First-principles data

[r2SCAN-L] K₃Ag₃As₂ [R3̄m]: volume of the conventional unit cell (hexagonal axes) = 667.7 Å³, number of formula units Z = 3, volume per atom = 27.82 Å³